First-principles data

According to r2SCAN+rVV10, K₄TiMn₂As₄ (space group I-42m, no. 121) has a conventional cell volume (22 atoms) of 590.7 Å³ and a volume per atom of 26.85 Å³.
At the DFT-PBE level, CeAuIn (space group P-62m, no. 189) shows a unit cell volume (Z = 3) of 223.7 Å³.
At the r2SCAN+rVV10 level, α-stannous selenide (space group Pnma, no. 62) shows a volume of the conventional unit cell (8 atoms) of 217.4 Å³ and a volume per atom of 27.18 Å³.
According to DFT-r2SCAN, alpha-FASI (space group Amm2, no. 38) has a unit cell volume of 514.6 Å³ and a number of atoms in the cell of 24.
According to DFT (LDA), rock salt hafnium(III) nitride (space group Fm-3m, no. 225) has a cell volume V of 88.96 Å³ and a number of atoms in the cell of 8.
According to DFT-r2SCAN, GeBPN₄ (space group I2₁2₁2₁, no. 24) has a cell volume V (28 atoms) of 243.6 Å³.
At the DFT-PBEsol level, Ti2SnGeO8 (space group Immm) shows a unit cell volume of 254.5 Å³ and a number of atoms in the cell of 24.
According to DFT-PBE, B₄SbAs₃ (space group P-43m, no. 215) has a unit cell volume (8 atoms) of 120.4 Å³ and a volume per atom of 15.05 Å³.
According to DFT-PBEsol, NbMo₅Pt₂ (space group P-4m2, no. 115) has a volume of the conventional unit cell of 123.9 Å³ and a number of formula units Z of 1.
At the PET-OMAD-S (machine-learned potential) level, Ca3Ag2 (space group P4/mbm) shows a unit-cell volume of 275.8 Å³ and a number of formula units Z of 2.
At the DFT-r2SCAN level, Ca₂GaNbN₄ (space group I-4, no. 82) shows a cell volume (Z = 2) of 234.7 Å³.
At the EAM (force field) level, W₃Mo₂ (space group C2/m, no. 12) shows a cell volume V of 158.7 Å³, a number of formula units Z of 2 and a volume per atom of 15.87 Å³.
According to HSE12, InB₄N₃As₂ (space group R3m, no. 160) has a conventional cell volume (hexagonal axes) of 324.1 Å³ and a number of atoms in the cell of 30.
At the DFT-r2SCAN level, Ba2MgAu3 (space group Fmmm) shows a conventional cell volume (48 atoms) of 1417 Å³ and a volume per atom of 29.53 Å³.
According to DFT-PBE, HfTiN2 (space group Pmmn) has a conventional cell volume of 85.81 Å³, a number of atoms in the cell of 8 and a volume per atom of 10.73 Å³.
According to DFT-r2SCAN, Sn5Pb4Si (space group R3m) has a conventional cell volume (hexagonal axes) of 1085 Å³, a number of formula units Z of 3 and a volume per atom of 36.15 Å³.